cubic La2O3(110) on top of tetragonal BaTiO3(110)
functional: r²SCAN+rVV10 with HSE06 band edges
hole barrier from La2O3 into BaTiO3: -0.154 eV
electron barrier from BaTiO3 into La2O3: 1.47 eV

Ta3Co2Cu (P4/mmm)
functional: EAM (force field)
remark: doubtful: it relaxed to a cell whose proportions differ from the given one's by over 8%
Hill-averaged shear modulus G_H: 36.97 GPa
E_VRH: 101.6 GPa
elastic stiffness coefficient c11: 200.2 GPa
elastic stiffness coefficient c12: 75.68 GPa
elastic stiffness coefficient c13: 182.3 GPa
elastic stiffness coefficient c33: 274.0 GPa

Sr3Ir4Ga4 (I-43m)
functional: r²SCAN
reflectance at a wavelength of 450 nm: 37 %
reflectance at a wavelength of 550 nm: 44 %
reflectance at a wavelength of 633 nm: 46 %
reflectance at a wavelength of 650 nm: 48 %

WC-type ruthenium monoboride, at 300 K
functional: r²SCAN
median mean free path (MFP) of heat-conducting phonons: 68 nm
median group velocity of heat-carrying phonons: 3.7 km/s
median τ of heat-carrying phonons: 18 ps

IrAsS4 (C2/m), at 300 K
functional: r²SCAN+rVV10
single-grain lattice thermal conductivity κ_l (a axis, 100 nm grain): 4.1 W/(m·K)
intragranular κ_lat along the b axis (grain size 100 nm): 21 W/(m·K)
c-axis κ_ph within one 100 nm crystallite: 16 W/(m·K)

grossite calcium dialuminate, Ba incorporated on the Ca sublattice, 1 in 4
functional: HSEsol
calculated largest energy gap near the Fermi level: 5.659 eV
calculated highest occupied to lowest unoccupied eigenvalue gap: 5.659 eV

TaMoTe4 (Pmn21)
functional: r²SCAN+rVV10
Ta 5d contribution to N(E_F) in states per eV per Ta atom: 0.55
Mo 4d contribution to N(E_F) in states per eV per Mo atom: 0.65
Te 5s contribution to N(E_F) in states per eV per Te atom: 0.011
Te 5p contribution to N(E_F) in states per eV per Te atom: 0.25

RbNpSe2 (R-3m)
functional: r²SCAN+rVV10
distance to the convex hull: 0.0 meV/atom
E_coh: 4.58 eV per atom
mass per unit volume: 6.22 g/cm³
formation energy with SOC: -1.744 eV per atom

SrCaMg4Zn2Sn2 (Amm2)
functional: r²SCAN
electronic density of states near the Fermi level (within about 0.2 eV): 0.354 states/eV per atom

SrCuZn2 (R-3m)
functional: r²SCAN
formation energy from the elements: -0.20 eV per atom

cubic LaSn3(110)/trigonal SiO2(01-11)
functional: r²SCAN+rVV10
remark: this method failed a lab check: work of separation
interface separation energy: 1.27 J/m²

Tl2Y2PaSe6 (C2/m)
functional: r²SCAN+rVV10
electron effective mass along b: 2.0 mₑ
electron effective mass m_e* at 9° from a: 2.4 mₑ
electron effective mass m_e* at 9° from the (001) normal: 10 mₑ

CaMgSe2 (Cmcm)
functional: r²SCAN
hole effective mass m_h* harmonically averaged over directions: 0.438 mₑ
highest zone-center phonon frequency of the computed cell: 314.3 cm⁻¹

Ca3Pd3Zn (Cmcm)
functional: r²SCAN
worst-axis ρ_0λ: 24.3 ×10⁻¹⁶ Ω m²

škáchaite (CaCoC2O6)
functional: GGA-PBEsol
calculated highest occupied to lowest unoccupied eigenvalue gap: 0.207 eV

Y3SbS (Cmcm), 121Sb Mössbauer resonance
functional: r²SCAN+rVV10
Sb Mössbauer isomer shift with respect to InSb: 1.75 mm/s
Mössbauer quadrupole coupling of antimony: 4.51 mm/s
V_zz(Sb): -10.3 ×10²¹ V/m²